Calculations on tetragonal HgLiAgSiTe₄ in I4̄ with PBEsol+D3(BJ) yield an average volume per atom of 29.2 Å³/atom. Calculations on tetragonal CuP₃ in I4̄2d with HSEsol yield a theoretical band-gap energy of 0.97 eV.